r2SCAN predicts that N on O's site next to interstitial Li in monoclinic HfO2 (P21/c) (remark: N_O–Li_i(+5) may not be converged) has a (5+/3+) transition level above the valence band of 0.48 eV.
r²SCAN+rVV10 shifted to the HSE06 gap predicts that NaNdTe2 (R-3m) (remark: 4f levels left out) has a calculated onset–gap separation (E_onset − E_gap) of 1.03 eV, a threshold energy for direct absorption of 10 per micrometer of 2.77 eV, a direct absorption coefficient at 589 nm of 0.00 per μm and an ideal solar cell efficiency for a 0.5 μm thick absorber with direct absorption only of 4.6 %.
r2SCAN predicts that a statistically disordered mixed crystal of Cu2Cd0.333Zn0.667GeSe4 (No. 121) has an average volume per atom of 22 Å³/atom.
r2SCAN gives the lanthanum aluminum sulfide La3Al5S12 (No. 230) a nearest-neighbour bond length d(Al–S) of 2.26 Å and a nearest-neighbour bond length d(La–S) of 2.96 Å.